compound & functional & remark & interface separation energy [J/m^2] \\
\hline
NdMg$_{2}$(111)/rhombohedral InSe(0001) stack & r2SCAN+rVV10 & this method failed a lab check: work of separation & 1.84 \\